amorphous Zr46Zn30Hf14Ta10 oxide | r2SCAN+rVV10 (remark: a learned potential made the glass) | harmonic phonon specific heat at 500 K 0.465 kJ/(kg K) | harmonic phonon specific heat at 600 K 0.479 kJ/(kg K)
amorphous C34Si30N19H17 at 2.119 g/cm³ | r2SCAN+rVV10 (remark: a learned potential made the glass) | harmonic phonon specific heat at 500 K 1.15 kJ/(kg K) | harmonic phonon specific heat at 600 K 1.24 kJ/(kg K)
amorphous (HfO2)0.851(Lu2O3)0.064(TiO2)0.085 | r2SCAN+rVV10 (remark: a learned potential made the glass) | harmonic phonon specific heat at 500 K 0.331 kJ/(kg K) | harmonic phonon specific heat at 600 K 0.342 kJ/(kg K)
amorphous (ZrO2)0.85(HfO2)0.15 | r2SCAN+rVV10 (remark: a learned potential made the glass) | harmonic phonon specific heat at 100 K 0.160 kJ/(kg K) | harmonic phonon specific heat at 150 K 0.252 kJ/(kg K) | harmonic phonon specific heat at 200 K 0.325 kJ/(kg K) | harmonic phonon specific heat at 250 K 0.378 kJ/(kg K) | harmonic phonon specific heat at 300 K 0.416 kJ/(kg K) | harmonic phonon specific heat at 400 K 0.464 kJ/(kg K)